According to DFT-PBEsol, MgCoFe2B in P4/mmm has a conventional cell volume of 56.33 Å³ and a number of formula units Z of 1.
According to rVV10, alpha-CoI2 (remark: not the ground state) has a unit-cell volume of 91.91 Å³, a number of formula units Z of 1 and a volume per atom of 30.64 Å³.
At the PET-OMat-S (machine-learned potential) level, Ti5Co in R-3m shows a conventional cell volume (hexagonal axes, Z = 3) of 289.2 Å³ and a volume per atom of 16.06 Å³.
At the HSE06+D3 level, N in P63/mmc (remark: doubtful: two programs disagree under rVV10) shows a conventional cell volume of 86.61 Å³ and a number of atoms in the cell of 4.
According to PBE+D3(BJ), ZnSnO2 in P4mm has a unit-cell volume (4 atoms) of 67.06 Å³ and a volume per atom of 16.77 Å³.
At the revPBE level, SiSn in R-3m shows a cell volume (hexagonal axes) of 340.8 Å³, a number of formula units Z of 6 and a volume per atom of 28.40 Å³.
According to DFT-PBEsol, KCrSb2S7 in C2 has a cell volume V (Z = 2) of 606.1 Å³.
According to TPSS, NbW2V3C3 in R3 has a conventional cell volume (hexagonal axes, Z = 3) of 321.3 Å³.
At the rVV10 level, C12H16CdN2S8 in C2/m shows a cell volume of 1065 Å³ and a number of formula units Z of 2.
According to DFT-HSE06, Fe3In in Pm-3m has a unit cell volume of 58.58 Å³ and a number of atoms in the cell of 4.
According to SevenNet-0 (machine-learned potential), Zn7S3SeTe3 in R3m has a unit cell volume (hexagonal axes) of 847.4 Å³ and a number of atoms in the cell of 42.
According to DFT (LDA), TaZrWSi6 in Fmm2 has a volume of the unit cell of 517.8 Å³, a number of atoms in the cell of 36 and a volume per atom of 14.38 Å³.
According to DFT-r2SCAN, Sr2ScTaO6 in P21/c has a cell volume (Z = 2) of 261.8 Å³.
At the MACE-MPA-0 (machine-learned potential) level, VW in I4_1/amd shows a volume of the unit cell of 239.6 Å³, a number of formula units Z of 8 and a volume per atom of 14.98 Å³.
According to DFT-r2SCAN, Sr2Pt4AgSb3 in P-4m2 has a unit-cell volume (Z = 1) of 227.7 Å³ and a volume per atom of 22.77 Å³.
According to WC, ZnSc2In in Pmmm has a cell volume (4 atoms) of 78.92 Å³.
At the DFT-r2SCAN level, MnIrO4 in Cmmm shows a unit cell volume of 120.6 Å³ and a number of formula units Z of 2.
At the DFT-HSE06 level, Al4Sb3As in R-3m shows a unit-cell volume (hexagonal axes) of 525.0 Å³ and a number of formula units Z of 3.
According to DFT-PBE, Nb2HfN3 in C2/m has a unit-cell volume (24 atoms) of 265.9 Å³ and a volume per atom of 11.08 Å³.
According to TPSS, Sc2InGaS6 in P-6m2 has a conventional cell volume of 222.9 Å³ and a number of atoms in the cell of 10.
At the DFT-r2SCAN level, YbB12 in Fm-3m shows a unit cell volume (Z = 4) of 416.0 Å³.
According to EAM (force field), CoPd5 in Cmmm has a unit-cell volume of 170.5 Å³ and a number of formula units Z of 2.
At the r²SCAN+U level, CrF3 in R-3c shows a volume of the conventional unit cell (hexagonal axes, 72 atoms) of 926.6 Å³ and a volume per atom of 12.87 Å³.
According to r²SCAN+rVV10, BiInS3 in Pnma has a unit-cell volume (20 atoms) of 477.6 Å³.